Computed values

When ZnCoMg2 (Imm2, no. 44) is calculated with r2SCAN with spin–orbit coupling, the orbital moments (spins along c, Co) is 0.070 μB.
When Y6CrTe2 (P-62m) is calculated with r2SCAN with spin–orbit coupling, the orbital moments (spins along a, Cr) is -0.029 μB.
We ran r2SCAN with spin–orbit coupling on MgMnB4 (Pbam) and found that its orbital moments (spins along b, Mn) is -0.006 μB.
We ran r2SCAN with spin–orbit coupling on CrScCsCl6 (C2, no. 5) and found that its orbital moments (spins along [1 0 −0.62], Cr) is -0.030 μB.
When CrSc2TeO8 (Cmmm, no. 65) is calculated with r2SCAN with spin–orbit coupling, the orbital moments (spins along a, Cr) is -0.052 μB and the orbital moments (spins along c, Cr) is -0.026 μB.
When Co2FeV (P4/mmm, no. 123) is calculated with r2SCAN with spin–orbit coupling, the orbital moments (spins along c, V) is -0.021 μB, the orbital moments (spins along c, Co) is 0.055 μB, the orbital moments (spins along a, V) is -0.019 μB and the orbital moments (spins along a, Co) is 0.050 μB.
We ran r2SCAN with spin–orbit coupling on NiCoFe2N (P4/mmm, no. 123) and found that its orbital moments (spins along a, N) is 0.002 μB.
We ran r2SCAN with spin–orbit coupling on NiFe2 (P-3m1, no. 164) and found that its orbital moments (spins along c, Ni) is 0.047 μB and its orbital moments (spins along a, Ni) is 0.050 μB.